Crystal & Space group & Case & Theory & Remark & Result \\
\hline
Rh4Pt5Cu & P4/mmm & - & r2SCAN & - & interband ε$_{2}$ averaged over 800–2500 nm 83 \\
Co$_{4}$GeSi$_{3}$ & R3 & - & r2SCAN & - & ΔE$_{f}$ -0.34 eV/atom \\
KCuThSe3 & Cmcm & - & r2SCAN+rVV10 & - & electron DOS mass m$_{de}$ 1.0 m_e; effective density of states in the conduction band at 300 K 2.5e+19 cm^-3; energy separation to the next conduction band 0.13 eV; effective mass of holes 1.2 m_e; hole DOS effective mass 2.1 m_e; VB effective density of states at 300 K 7.5e+19 cm^-3 \\
Sr2CrVO6 & Fm-3m & - & r2SCAN+U & - & incompressibility 185 GPa \\
In(101)/Sr-terminated SrHfO$_{3}$(010) stack & - & - & r2SCAN+rVV10 with HSE06 band edges & - & n-SBH 2.04 eV \\
Sr$_{4}$CaS$_{5}$ & I4/mmm & - & r2SCAN+rVV10 & - & mean on-site interatomic force constant (IFC) for Sr 94 N/m; mean on-site interatomic force constant (IFC) for Ca 66 N/m; mean on-site interatomic force constant (IFC) for S 83 N/m \\
LaRuCu & Imma & - & r2SCAN & - & CIELAB lightness 80; CIELAB red-green coordinate a* 1; CIELAB yellow-blue coordinate b* -1; chroma C* 1 \\
Ge2TiF8 & C2/m & - & LDA & doubtful: it relaxed to a cell whose proportions differ from the given one's by over 8% & lowest q = 0 optical phonon frequency ν$_{opt}$ (minus sign if imaginary) 55.51 cm^-1 \\
DyBi$_{2}$O$_{4}$Br & P4/mmm & at T = 600 K & r2SCAN & - & median speed of heat-carrying phonons along the highest-κ direction 2.0 km/s; median lifetime of the phonons responsible for heat conduction along the easiest heat-flow direction 6.8 ps \\
(100) CdHgSSe surface & Pmn2$_{1}$ & 8.5 Å slab & BEEF-vdW & - & VBM depth below vacuum 6.01 eV \\
Ba$_{2}$La$_{2}$O$_{2}$Se$_{3}$ & C2/m & - & HSE06 & - & volume per atom 28.0 Å^3/atom \\
Rh2Pd & P-3m1 & - & r2SCAN & - & reflectivity at 450 nm 75 %; reflectivity at 550 nm 80 %; reflectivity at 633 nm 81 %; reflectivity at 650 nm 81 % \\